DFT (r2SCAN) predicts that SnTi3 (space group No. 139) has an average Bader volume of Ti of 14.8 Å3 and an average Bader volume of Sn of 28.2 Å3.